| crystal | space group | case | method | remark | result |
|---|---|---|---|---|---|
| CaTe4Y2 | No. 74 | - | r2SCAN+rVV10 | - | energy above hull 14 meV/atom; cohesive energy 4.73 eV/atom; density 5.07 g/cm³; formation energy with spin-orbit coupling -1.731 eV/atom |
| AsPd5Pt | No. 123 | - | r²SCAN | - | elastic constant (C11) 228 GPa; elastic constant (C12) 168 GPa; elastic constant (C13) 149 GPa; elastic constant (C33) 240 GPa; elastic constant (C44) 59.7 GPa; elastic constant (C66) 80.8 GPa |
| Pt2Si2Yb | No. 139 | - | HSE06 | - | formation energy -0.98 eV/atom |
| BiCrO3 | R-3c | - | r2SCAN+U | - | field gradient Vzz (Bi) 32.7 ×10²¹ V/m²; field gradient's asymmetry (Bi) 0.00; quadrupole coupling size (Bi) 333 MHz; highest NQR line (Bi) 55.6 MHz; field gradient Vzz (Cr) 0.69 ×10²¹ V/m²; field gradient's asymmetry (Cr) 0.00 |
| WCo | Pmma | - | GGA-PBEsol | - | formation energy 0.01 eV/atom |
| Fm-3m Ag(111) on P42/mnm MnF2(101) | - | - | r2SCAN+rVV10 with HSE06 band edges | this method failed a lab check: a barrier's change between two metals on one substrate | electron barrier 2.22 eV; hole barrier 2.60 eV |
| La2Ni15Rh2 | R-3m | - | r²SCAN | - | states at the Fermi level 0.96 per eV per atom |
| F9MgNi2Rb3 | No. 164 | - | r2SCAN+U | - | net magnetic moment 0.00 μB/atom |
| Cs2F6Hf | No. 164 | Sc incorporated on the Hf sublattice (Sc_Hf) | r2SCAN with HSE06 band edges | further charges may be stable | zero phonon line (electron capture at charge 0) 6.07 eV; relaxation energy (electron capture at charge 0) 2.68 eV; mean phonon energy (electron capture at charge 0) 49 meV; lower bound on the Huang Rhys factor (electron capture at charge 0) 54.9; classical barrier to nonradiative capture (electron capture at charge 0) 1.07 eV; emission peak if radiative (electron capture at charge 0) 3.39 eV |
| PtAs2 | Pa-3 | - | r²SCAN | - | highest polar longitudinal frequency 253 cm-1 |
| AuDy5Tl4 | No. 123 | (215)-oriented surface | GGA-PBEsol | - | surface energy 1.05 J/m2 |
| Ba2CuAu | P63/mmc | -1.5% uniaxial strain along [1-100] | r²SCAN | - | calculated band gap 0.00 eV |